NbBO₄ [I4₁/amd] by AFQMC on cohesion (against r2SCAN) -> correction by AFQMC to the cohesive energy 0.01 eV per atom
Ca3AsBr3 [Pm-3m] by AFQMC on cohesion (against r2SCAN) -> correction by AFQMC to the cohesive energy -0.08 eV per atom